PtZrSi4 (Amm2)
functional: PBEsol
volume of the conventional unit cell: 182.6 Å³
number of atoms in the cell: 12

GaCdPt4Y2 (P-3m1)
functional: OFR2
cell volume: 152.1 Å³
number of formula units Z: 1

lanthanum disilicate (C2/m)
functional: PBEsol
unit cell volume: 322.4 Å³
number of atoms in the cell: 22

AlB2-type vanadium diboride
functional: SCAN
volume of the conventional unit cell: 23.13 Å³
number of formula units Z: 1
volume per atom: 7.710 Å³

GdBaGe (Pnma)
functional: PBE+U
cell volume: 388.3 Å³
number of atoms in the cell: 12

AgIrSc2 (P4/mmm)
functional: r²SCAN
unit-cell volume (Z = 1): 71.75 Å³
volume per atom: 17.94 Å³

In2Cu2TeS3 (C2)
functional: HSE06
cell volume: 377.1 Å³
number of atoms in the cell: 16

samarium phosphate (P2_1/c)
functional: LDA
unit cell volume: 273.1 Å³
number of formula units Z: 4

EuNi4Sb2 (P42/mnm)
functional: PBEsol
volume of the conventional unit cell: 226.0 Å³
number of formula units Z: 2
volume per atom: 16.14 Å³

B2AsSb (Pmm2)
functional: PBEsol
cell volume V (Z = 3): 187.5 Å³

Cu3LiO2 (P2)
functional: MACE-MPA-0+D3(BJ) (machine-learned potential)
volume of the unit cell: 150.2 Å³
number of atoms in the cell: 12
volume per atom: 12.52 Å³

Al4MoTi4 (P2/m)
functional: r²SCAN
unit cell volume (Z = 2): 285.8 Å³
volume per atom: 15.88 Å³

PdPtSi2 (P2_1/m)
functional: SevenNet-l3i5 (machine-learned potential)
volume of the unit cell: 122.6 Å³
number of atoms in the cell: 8

potassium (Fm-3m)
functional: PBE
volume of the conventional unit cell (4 atoms): 294.8 Å³

Sc2PS (C2/m)
functional: HSE06
unit cell volume: 145.0 Å³
number of formula units Z: 2

HfC2 (P6/mmm)
functional: rSCAN
cell volume V (Z = 1): 28.83 Å³